DFT results

We ran r2SCAN on Ga3AlP2As2 (space group Fmm2) and found that its cell volume is 687.9 Å³, its number of formula units Z is 4 and its volume per atom is 21.50 Å³.